Formula & Space group & Functional & Smallest first-neighbour distance of chlorine [Å] & Distance from Cl to its farthest first-shell neighbor [Å] \\
\hline
Rb2HfCl2I4 & #12 & HSE & 2.427 & 2.427 \\